Computed values

| crystal | space group | theory | ΔE for loss of solid elemental Se [eV per Se atom] |
|---|---|---|---|
| Cd$_5$TeSe$_4$ | Imm2, no. 44 | r2SCAN+rVV10 | 1.44 |